Compound	Symmetry	System	Functional	Remark	Result
Ba2CoTaO6	Immm	-	r²SCAN+U	-	magnetic moment 0.0 μB/atom
tetragonal AlCd2AgTe4	I-42m, no. 121	-	r²SCAN+rVV10	-	mean on-site interatomic force constant (IFC) for Ag 48 N/m; mean on-site interatomic force constant (IFC) for Cd 78 N/m; mean on-site interatomic force constant (IFC) for Al 134 N/m; mean on-site interatomic force constant (IFC) for Te 113 N/m
SrAlO3	Pm-3m	on the lattice of SrFeO3	WC	-	DOS within ~0.2 eV of EF 0.781 states/eV per atom
tetragonal Th3YSi8	P-4m2, no. 115	-	DFT (PBEsol)	-	enthalpy of formation -0.7 eV atom⁻¹
amorphous Ge-Se-Si-Te (26 at.% Se, 24 at.% Si and 23 at.% Te, balance Ge)	-	-	r²SCAN+rVV10	a learned potential made the glass	density 4.37 g/cc
trigonal CdGeIrO6	P-31c, no. 163	-	r2SCAN meta-GGA	-	enthalpy of formation -1.2 eV atom⁻¹
Hg3ZnTe4	Pm	-1.2% uniaxial strain along [100]	Stillinger-Weber (force field)	-	wavenumber of the lowest-lying optical phonon at the Brillouin zone centre (negative if imaginary) 39.08 1/cm
monoclinic ScCoCsCl6	C2, no. 5	-	r²SCAN+U+rVV10	-	centre of gravity of the occupied Cl 3p states with respect to the top of the valence band -1.68 eV
orthorhombic In4P2NSb	Pmm2, no. 25	-	DFT (PBEsol)	-	Debye temperature ΘD from the average sound velocity 256.6 K
tetragonal ordered CdS0.5Se0.25Te0.25	I-4, no. 82	-	SevenNet-0 (machine-learned potential)	-	Hill shear modulus 11.83 GPa; E_VRH 32.45 GPa; C11 52.86 GPa; C12 37.59 GPa; C13 37.23 GPa; C33 47.90 GPa
monoclinic Cs5H3At2	C2/m, no. 12	-	r²SCAN+rVV10	-	theoretical direct band gap 3.09 eV; theoretical band gap in the presence of spin-orbit coupling 2.99 eV; theoretical minimum vertical band gap in the presence of SOC 3.08 eV
rhombohedral Co15Ti2Y2	R-3m, no. 166	-	r2SCAN meta-GGA	-	G 67 GPa; Young's modulus (Y) 176 GPa
HfIr2	I41/amd	-	r2SCAN meta-GGA	-	Hf–Ir nearest-neighbor distance 2.73 Å
monoclinic VTl4F7	C2/m, no. 12	-	r²SCAN+U shifted to the HSE06 gap	-	nb(589 nm) 1.78; RI at 589 nm (vibration direction 49° from a) 1.84; refractive index (589 nm, 39° from c) 1.86
monoclinic La6SbBi5	C2/m, no. 12	-1.5% [100] uniaxial strain	r2SCAN meta-GGA	-	DOS within ~0.4 eV of EF 0.122 states/eV per atom; strain energy 1.694 meV/atom; uniaxial tensile stress (negative in compression) -0.954 GPa
monoclinic tetraphosphorus octoxide (P4O8)	C2/c, no. 15	-	r²SCAN+rVV10	-	volume 13 Å³ per atom
SrZr8Nb7C16	P-1	-	r2SCAN meta-GGA	-	density 6.91 g/cc; signed distance to the hull of all other phases (positive above) 123 meV/atom; cohesive energy (E_coh) 7.38 eV atom⁻¹; total DOS at the Fermi energy 0.26 per eV per atom
BaAu2(SO4)4	C2/m	at 300 K	r2SCAN meta-GGA	-	median group velocity of heat-carrying phonons along the direction of lowest thermal conductivity 0.85 km s⁻¹
rhombohedral NiTeS2	R-3m, no. 166	-	PBEsol+DMFT	-	largest local d moment surviving at long times in the paramagnet 0.355 μ_B; largest instantaneous d-shell magnetic moment 1.151 μ_B
orthorhombic ordered SnSe0.5S0.5	Pmc21, no. 26	-	HSE06 hybrid DFT	-	theoretical VBM–CBM gap 0.9 eV
Fm-3m Pt(100) on P212121 BeO2H2(001)	-	-	r²SCAN+rVV10	this method failed a lab check: work of separation	W_sep 0.677 J m-2
Sr2VBr6	C2/m	-	r²SCAN+U+rVV10	the magnetic order is undecided	magnetic moment 0.3 μB/atom
Sr6PbFe4O10Cl6	P-4m2	carriers: holes	HSE06 with spin-orbit coupling where it matters, at 300 K	without spin-orbit coupling	HSE06 density-of-states hole mass mdh 0.88 m_e
monoclinic NpScMg2N4	P2/m, no. 10	-	r2SCAN meta-GGA	-	volume 12 Å³ per atom
tetragonal Al2CS	P-4m2, no. 115	Er at the Al position (Er(Al))	r²SCAN with HSE06 band edges	-	number of unpaired electrons outside 4f shells in charge state +2 0.00; number of unpaired electrons outside 4f shells in charge state +1 1; number of unpaired electrons outside 4f shells in charge state 0 0.00
ZrTi2CuN	P4/mmm	-	r2SCAN meta-GGA	-	σ_abs/V for a small spherical nanoparticle in water at λ = 400–700 nm 15 μm²/μm³; σ_abs/V for a small spherical nanoparticle in water at λ = 700–1350 nm 4.9 μm²/μm³
wurtzite-derived MoZn3N4	-	wavelength: 355, thickness: 2000, diameter: 50, bias: 3, gap: HSE06, bands: semilocal, shift: -0.79	a photodiode's simulation (drift-diffusion from r²SCAN and HSE06, with an input set by hand)	with an input set by hand	photodiode cut-off frequency 1.36 GHz; quantum efficiency η at λ = 355 nm 100 %; bandwidth-efficiency product 1.36 GHz; saturation current density J_sat 92.5 A/cm²
monoclinic IrTiSe4	C2/m, no. 12	-	r²SCAN+rVV10	-	Ti 3d orbital occupancy per atom 2.7; occupied Ti 3d band center relative to the Fermi level -2.88 eV; Ir 5d orbital occupancy per atom 7.6; occupied Ir 5d band center relative to the Fermi level -3.12 eV; Se 4p orbital occupancy per atom 4.3; occupied Se 4p band center relative to the Fermi level -3.30 eV
tetragonal InAg2La2	P4/mbm, no. 127	-	r2SCAN meta-GGA	-	real part of the relative permittivity at 633 nm -3.0; optical dielectric constant (imaginary part, 633 nm) 17
orthorhombic ZrLiNO	Pmmn, no. 59	using the LiTiNO cell parameters	HSE06 hybrid DFT	doubtful: a control may not isolate what it is meant to, or may not be quite as described	theoretical lowest direct bandgap 1.857 eV
CaSnF6	P312	at 4 GPa	r2SCAN meta-GGA	-	wavenumber of the lowest-lying optical phonon at the Brillouin zone centre (negative if imaginary) 71.39 1/cm; average high-frequency dielectric constant 2.134; isotropically averaged refractive index n(λ → ∞) 1.461; refractive index difference ne − no 0.022
triclinic Fe6OF11	P1, no. 1	-	r²SCAN+U	-	separation of the two highest valence bands in the VBM spin channel 0.20 eV; energy distance to the opposite-spin VBM 0.02 eV